Simulation summary

r²SCAN gives EuMgGe (Pnma, #62) a volume of the unit cell of 291.4 Å³, a number of formula units Z of 4 and a volume per atom of 24.28 Å³.